Simulation summary

- LiTlBa2Mg4W2O8(PO4)4 [C2, #5]: G0W0@r2SCAN calculated band gap by G0W0 4.82 eV
- Al50N50 glass, Y incorporated on the Al site (Y_Al), averaged over sites: hybrid DFT (HSE06) (remark: this method missed its lab check in oxides; a learned potential made the glass; only 2 of 6 sites gave a value) vertical level above valence band (charge +1 to 0) 1.57 eV, vertical level below conduction band (charge +1 to 0) 1.97 eV, vertical level above valence band (charge 0 to +1) -0.34 eV, vertical level below conduction band (charge 0 to +1) 3.87 eV